r²SCAN+D3(BJ) run on C₆H₁₄AgN₄O₁₂ (space group P1̄, no. 2) finished: unit-cell volume (37 atoms) = 335.3 Å³
PBEsol run on Cr₃Al (space group Fm3̄m, no. 225) (remark: doubtful) finished: unit-cell volume (16 atoms) = 197.8 Å³
LC-ωPBE run on Ca₃PBr₂Cl (space group P4/mmm, no. 123) finished: unit-cell volume = 195.9 Å³, number of atoms in the cell = 7
HSE06 run on TiTaWMo (space group Pmmm) finished: unit-cell volume (Z = 1) = 64.89 Å³